First-principles data

We ran r2SCAN meta-GGA on K3NiO4 (I-42m) and found that its calculated density is 2.70 g/cc, its energy relative to the most stable decomposition products is 146 meV per atom and its atomization energy per atom is 3.44 eV atom⁻¹.